Simulation summary

According to DFT-r2SCAN, Gd3Y13O24 (C2, #5) has a vibrational entropy (50 K) of 40 J/(mol K), a vibrational entropy (100 K) of 180 J/(mol K), a vibrational entropy (200 K) of 520 J/(mol K), a vibrational entropy (298 K) of 816 J/(mol K), a vibrational entropy (600 K) of 1436 J/(mol K) and a vibrational entropy (1000 K) of 1928 J/(mol K).
At the r2SCAN+rVV10 level, SrInAs (Pnma) shows a vibrational entropy (50 K) of 20.4 J/(mol K), a vibrational entropy (100 K) of 54.0 J/(mol K), a vibrational entropy (200 K) of 99.3 J/(mol K), a vibrational entropy (298 K) of 128.1 J/(mol K), a vibrational entropy (600 K) of 179.4 J/(mol K) and a vibrational entropy (1000 K) of 217.5 J/(mol K).